First-principles data

SnCo8Sc3 (R3m) by r²SCAN -> cell volume V (hexagonal axes, 36 atoms) 496.8 Å³
eta-TiNi3 (P63/mmc) by HSE06+D3 -> unit cell volume (16 atoms) 173.0 Å³, volume per atom 10.81 Å³
AuCuHgI4 (P222) by GGA-PBEsol -> conventional cell volume (Z = 1) 230.1 Å³, volume per atom 32.87 Å³
PbB2HfSe6 (R-3) by SCAN+rVV10 -> unit cell volume (hexagonal axes, Z = 3) 741.6 Å³